Calculated properties

r²SCAN predicts that CuHg2GaSe4 in Ama2, no. 40 has an energy difference ΔE with respect to the I-4 ordered configuration of 10.38 meV/atom.